{"formula": "Hf-terminated aluminium diboride-structured HfB2(0001)/Zr(0001) interface", "xc": "r2SCAN+rVV10", "work of separation [J m-2]": 4.07, "work of adhesion (lesser of the work of separation and twice the metal surface energy) [J m-2]": 3.90, "Young's contact angle [°]": 0, "interface spacing [Å]": 2.75}
{"formula": "Fe2AlB2", "sg": "P4/mbm, no. 127", "xc": "r2SCAN meta-GGA", "N_3d(E_F) of Fe in states/(eV·Fe atom)": 0.14, "N_3p(E_F) of Al in states/(eV·Al atom)": 0.051, "N_2p(E_F) of B in states/(eV·B atom)": 0.075}